First-principles data

## Si: silicon with 2 B added and 4 Si removed, in charge state −1, structure 833fc1
PBEsol results
E_rel (start = 0): -0.25 eV

## HfO2: monoclinic HfO2 with 1 F and 2 H added, in charge state +1, structure d8cf3d
PBEsol results
E_rel (start = 0): -0.37 eV